- MoP2 (Cmc21), at 12 GPa: DFT-r2SCAN longest distance from Mo to its first shell of neighbours 2.455 Å, change in volume -5.732 %